Calculated properties

intermetallic ZrCrRu2 (space group P4/mmm) was studied in DFT-PBE (remark: another spin order may be lower), where its total magnetic moment equals 2.26 μB/formula unit.

intermetallic FePd5 (space group Cmmm) was studied in DFT-r2SCAN, where its total magnetic moment equals 5.26 μB/formula unit.

the potassium iron selenide K4FeSe4 (space group P42/nmc) was studied in r²SCAN+rVV10, where its total magnetic moment equals 4.00 μB/formula unit.

Within r²SCAN+U, the copper manganese iridium oxide CuMnIrO6 (space group P-1) is found to have a total magnetic moment of 0.00 μB/formula unit.

WNiCu2 (space group P-3) was studied in DFT-r2SCAN (remark: the magnetic order is undecided), where its total magnetic moment equals 0.0 μB/formula unit.

Within DFT-PBEsol, Dy2AuAl6Si4 (space group R-3m) (remark: not the ground state) is found to have a total magnetic moment of 9.14 μB/formula unit.

Within DFT-r2SCAN, intermetallic YSc5 (space group P-62m) is found to have a total magnetic moment of 4.1 μB/formula unit.

Within r²SCAN+rVV10, GdBi5Ge6Te15 (space group P31m) (remark: the magnetic order is undecided) is found to have a total magnetic moment of 7.00 μB/formula unit.

Within DFT-PBEsol, the manganese nickel nitride Mn3NiN (space group P4/mmm) is found to have a total magnetic moment of 4.62 μB/formula unit.

the barium lead phosphide BaPb2P2 (space group P63/mmc) was studied in r²SCAN+rVV10, where its total magnetic moment equals 0.00 μB/formula unit.

CsSbSe2 (space group C2/c) was studied in DFT-r2SCAN, where its total magnetic moment equals 0.00 μB/formula unit.

Y3C2 (space group R-3m) was studied in DFT-r2SCAN, where its total magnetic moment equals 0.00 μB/formula unit.